At the r²SCAN + spin-orbit coupling level, orthorhombic LaTe3 (Cmcm, #63) (remark: The undoped crystal's own electrons and holes change the coefficient by 10 μV/K or more up to 10²¹ per cm³ at 300 K, up to 10²¹ at 600 K and up to 10²¹ at 900 K, and the second set's often at heavier doping and lower temperature too. Those values, of which some even have their sign reversed, hang on the overlap, and on giving electrons and holes the same relaxation time. r2SCAN can close a real gap. HSE06 gives these bands no gap) shows an intrinsic Scc(300 K) of -2 μV/K.
At the r²SCAN + spin-orbit coupling level, cubic CaPb3 (Pm-3m, #221) (remark: The undoped crystal's own electrons and holes change the coefficient by 10 μV/K or more up to 10²⁰ per cm³ at 300 K, up to 10²¹ at 600 K and up to 10²¹ at 900 K, and the second set's often at heavier doping and lower temperature too. Those values, of which some even have their sign reversed, hang on the overlap, and on giving electrons and holes the same relaxation time. r2SCAN can close a real gap. HSE06 gives these bands no gap) shows a Seebeck coefficient at zero doping and T = 300 K of -16 μV/K, a Seebeck coefficient at zero doping and T = 600 K of -27 μV/K and a Seebeck coefficient at zero doping and T = 900 K of -23 μV/K.
According to r²SCAN + spin-orbit coupling, Ba3In2O5Te (P4/mmm) (remark: The undoped crystal's own electrons and holes change the coefficient by 10 μV/K or more up to 10¹⁹ per cm³ at 300 K, up to 10²⁰ at 600 K and up to 10²⁰ at 900 K, and the second set's often at heavier doping and lower temperature too. Those values, of which some even have their sign reversed, hang on the gap, and on giving electrons and holes the same relaxation time. r2SCAN usually makes a gap too narrow. HSE06 gives these bands a gap of 0.42 eV) has a Seebeck coefficient at zero doping and T = 300 K of -58 μV/K, a Seebeck coefficient at zero doping and T = 600 K of -65 μV/K and a Seebeck coefficient at zero doping and T = 900 K of -64 μV/K.
At the HSE06 + spin-orbit coupling level, hexagonal SrCuSb (P6_3/mmc, #194) shows a Seebeck coefficient at zero doping and T = 300 K of 235 μV/K, a Seebeck coefficient at zero doping and T = 600 K of 95 μV/K and a Seebeck coefficient at zero doping and T = 900 K of 58 μV/K.